Calculated properties

LaAg$_{2}$Zn$_{10}$ (space group Fmmm) by r2SCAN meta-GGA → E$_{hull}$ 72 meV atom⁻¹, cohesive energy E$_{c}$ 2.04 eV atom⁻¹, density of states at the Fermi level 0.33 per eV per atom, bare linear specific-heat coefficient γ$_{b}$ 10.1 mJ/(mol K²), crystal density 7.79 g/cm3
La$_{5}$Cu$_{4}$AuAl$_{15}$ (space group I4mm) by r2SCAN meta-GGA → E$_{hull}$ 2 meV atom⁻¹, cohesive energy E$_{c}$ 4.25 eV atom⁻¹, density of states at the Fermi level 0.26 per eV per atom, bare linear specific-heat coefficient γ$_{b}$ 15.5 mJ/(mol K²), crystal density 5.19 g/cm3, energy of formation including the spin-orbit interaction -0.558 eV atom⁻¹
InSn (space group P4/mmm) by r2SCAN meta-GGA → E$_{hull}$ 121 meV atom⁻¹, cohesive energy E$_{c}$ 2.71 eV atom⁻¹, density of states at the Fermi level 0.50 per eV per atom, bare linear specific-heat coefficient γ$_{b}$ 2.36 mJ/(mol K²), crystal density 7.17 g/cm3, energy of formation including the spin-orbit interaction 0.124 eV atom⁻¹
La$_{3}$Ag$_{2}$Zn (space group P4/mmm) by r2SCAN meta-GGA → E$_{hull}$ 2 meV atom⁻¹, cohesive energy E$_{c}$ 3.46 eV atom⁻¹, density of states at the Fermi level 0.78 per eV per atom, bare linear specific-heat coefficient γ$_{b}$ 11.04 mJ/(mol K²), crystal density 7.08 g/cm3
BaCu$_{2}$Zn$_{3}$ (space group P6/mmm) by r2SCAN meta-GGA → E$_{hull}$ 86 meV atom⁻¹, cohesive energy E$_{c}$ 2.48 eV atom⁻¹, density of states at the Fermi level 0.50 per eV per atom, bare linear specific-heat coefficient γ$_{b}$ 7.08 mJ/(mol K²), crystal density 6.89 g/cm3
Pd6Ag5S (space group Immm) by r2SCAN meta-GGA → E$_{hull}$ 48 meV atom⁻¹, cohesive energy E$_{c}$ 3.59 eV atom⁻¹, density of states at the Fermi level 0.33 per eV per atom, bare linear specific-heat coefficient γ$_{b}$ 9.5 mJ/(mol K²), crystal density 10.55 g/cm3
Li$_{2}$MgPd$_{2}$Sn$_{2}$ (space group R$\bar{3}$m) by r2SCAN meta-GGA → E$_{hull}$ 0.0 meV atom⁻¹, cohesive energy E$_{c}$ 3.40 eV atom⁻¹, density of states at the Fermi level 0.25 per eV per atom, bare linear specific-heat coefficient γ$_{b}$ 4.06 mJ/(mol K²), crystal density 6.76 g/cm3, energy of formation including the spin-orbit interaction -0.601 eV atom⁻¹
Y$_{7}$Al (space group Fm$\bar{3}$m) by r2SCAN meta-GGA → E$_{hull}$ 140 meV atom⁻¹, cohesive energy E$_{c}$ 4.04 eV atom⁻¹, density of states at the Fermi level 0.69 per eV per atom, bare linear specific-heat coefficient γ$_{b}$ 13.04 mJ/(mol K²), crystal density 4.38 g/cm3
V$_{2}$Ru$_{3}$Si (space group Cmmm) by r2SCAN meta-GGA → E$_{hull}$ 23 meV atom⁻¹, cohesive energy E$_{c}$ 6.00 eV atom⁻¹, density of states at the Fermi level 0.53 per eV per atom, bare linear specific-heat coefficient γ$_{b}$ 7.50 mJ/(mol K²), crystal density 9.20 g/cm3
MgTi$_{2}$Pd$_{8}$ (space group C2/m) by r2SCAN meta-GGA → E$_{hull}$ 80 meV atom⁻¹, cohesive energy E$_{c}$ 4.55 eV atom⁻¹, density of states at the Fermi level 0.62 per eV per atom, bare linear specific-heat coefficient γ$_{b}$ 16.2 mJ/(mol K²), crystal density 9.66 g/cm3
Ca$_{2}$LaMn$_{2}$O$_{7}$ (space group Cmcm) by r2SCAN meta-GGA → E$_{hull}$ 2 meV atom⁻¹, cohesive energy E$_{c}$ 5.78 eV atom⁻¹, density of states at the Fermi level 0.05 per eV per atom, bare linear specific-heat coefficient γ$_{b}$ 1.6 mJ/(mol K²), crystal density 5.18 g/cm3
Zr$_{4}$Pt$_{2}$In$_{5}$ (space group P2/m) by r2SCAN meta-GGA → E$_{hull}$ 47 meV atom⁻¹, cohesive energy E$_{c}$ 4.85 eV atom⁻¹, density of states at the Fermi level 0.47 per eV per atom, bare linear specific-heat coefficient γ$_{b}$ 12.1 mJ/(mol K²), crystal density 9.38 g/cm3, energy of formation including the spin-orbit interaction -0.654 eV atom⁻¹
Sc$_{3}$InAl$_{2}$ (space group P4/mmm) by r2SCAN meta-GGA → E$_{hull}$ 8 meV atom⁻¹, cohesive energy E$_{c}$ 4.11 eV atom⁻¹, density of states at the Fermi level 0.49 per eV per atom, bare linear specific-heat coefficient γ$_{b}$ 6.96 mJ/(mol K²), crystal density 4.14 g/cm3
CsCl-type TmAu by r2SCAN meta-GGA (remark: 4f levels left out) → E$_{hull}$ 28 meV atom⁻¹, density of states at the Fermi level 0.46 per eV per atom, bare linear specific-heat coefficient γ$_{b}$ 2.16 mJ/(mol K²), crystal density 13.92 g/cm3, energy of formation including the spin-orbit interaction -0.979 eV atom⁻¹
Nb$_{4}$Mo$_{3}$Fe (space group Pmmm) by r2SCAN meta-GGA → E$_{hull}$ 46 meV atom⁻¹, cohesive energy E$_{c}$ 5.97 eV atom⁻¹, density of states at the Fermi level 0.68 per eV per atom, bare linear specific-heat coefficient γ$_{b}$ 12.80 mJ/(mol K²), crystal density 9.14 g/cm3
Nd$_{2}$BC (space group C2/m) by r2SCAN+rVV10 → E$_{hull}$ 0.0 meV atom⁻¹, density of states at the Fermi level 0.54 per eV per atom, bare linear specific-heat coefficient γ$_{b}$ 5.08 mJ/(mol K²), crystal density 5.96 g/cm3